Calculated properties

Task: estimate the GGA-PBEsol result for PtI₂Br (#15).
Answer: unit cell volume (32 atoms) 985.7 Å³

Task: estimate the GGA-PBEsol result for HgZn3Se4 (Cm).
Answer: unit cell volume (16 atoms) 383.2 Å³

Q: What does r²SCAN give for BaPd2O3 (Cmmm)?
A: The unit cell volume is 193.7 Å³ and the number of atoms in the cell is 12.

Task: estimate the r²SCAN result for Mn₃FeBeB₃ (#6).
Answer: unit cell volume (Z = 1) 68.32 Å³

Q: What does r²SCAN give for RhCu2Al7 (P4/mnc)?
A: The unit cell volume (Z = 4) is 599.2 Å³.

Q: What does DFT-LDA give for In₂Ga₂P₃Sb (#38)?
A: The unit cell volume (16 atoms) is 391.6 Å³ and the volume per atom is 24.47 Å³.

Q: What does r²SCAN+U give for CuVO₃ (#161)?
A: The unit cell volume (hexagonal axes) is 301.2 Å³ and the number of atoms in the cell is 30.

Q: What does MACE-MPA-0 (machine-learned potential) give for ordered Co₂Ge₀.₇₅Si₀.₂₅ (#25)?
A: The unit cell volume is 137.4 Å³ and the number of atoms in the cell is 12.

Task: estimate the r²SCAN result for Cr3Ni5 (Cmmm).
Answer: unit cell volume (16 atoms) 181.8 Å³

Task: estimate the GGA-PBE result for CuGaHfTiO₆ (#146).
Answer: unit cell volume (hexagonal axes) 331.1 Å³, number of atoms in the cell 30 and volume per atom 11.04 Å³

Q: What does GGA-PBEsol give for Cd₃PtGa₃Ge₂ (#189)?
A: The unit cell volume (9 atoms) is 167.9 Å³.

Q: What does DFT-LDA give for Sn₃Si (#115)?
A: The unit cell volume is 118.9 Å³ and the number of formula units Z is 1.

Task: estimate the PBE+D3(BJ) result for SbB₅P₆ (#38).
Answer: unit cell volume (Z = 2) 389.2 Å³

Q: What does r²SCAN give for rock-salt ScN (#225)?
A: The unit cell volume is 91.73 Å³ and the number of atoms in the cell is 8.

Q: What does GGA-PBEsol give for Pb₂HfTiO₆ (#123)?
A: The unit cell volume (10 atoms) is 130.4 Å³.

Task: estimate the PBE+SOC result for fluorite ZrO₂.
Answer: unit cell volume (12 atoms) 134.0 Å³ and volume per atom 11.17 Å³

Q: What does r²SCAN give for PaHfRu₂ (#225)?
A: The unit cell volume (16 atoms) is 296.2 Å³.

Q: What does r²SCAN+rVV10 give for CdTcI₂Cl₄ (#2)?
A: The unit cell volume is 217.9 Å³ and the number of formula units Z is 1.

Q: What does r²SCAN give for K₂ThO₃ (#15)?
A: The unit cell volume (48 atoms) is 892.3 Å³.

Task: estimate the MACE-MPA-0 (machine-learned potential) result for Mg₂Zn₂Sn₃GeO₁₂ (#146).
Answer: unit cell volume (hexagonal axes) 683.9 Å³ and number of formula units Z 3

Q: What does GGA-PBEsol give for ordered Si₀.₅Ge₂.₅Sb₄ (#6)?
A: The unit cell volume is 414.2 Å³ and the number of atoms in the cell is 14.

Q: What does HSE06+D3 give for C2H6Zn (P21/c) (remark: doubtful: two programs disagree under rVV10)?
A: The unit cell volume is 359.9 Å³ and the number of formula units Z is 4.

Task: estimate the r²SCAN result for Zn₂TeO₅ (#63).
Answer: unit cell volume (Z = 4) 394.2 Å³ and volume per atom 12.32 Å³

Task: estimate the r²SCAN result for RbAg(SO₄)₂ (#12).
Answer: unit cell volume (Z = 2) 345.1 Å³